Simulation summary

We ran revTPSS on CoFe$_3$NbSc in R3m (remark: the magnetic order is undecided) and found that its magnetic moment is 0.00 μB/formula unit.

When NpLaSr$_2$P$_4$ in P2/m is calculated with r2SCAN+rVV10, the net moment per formula unit is 0.00 μB.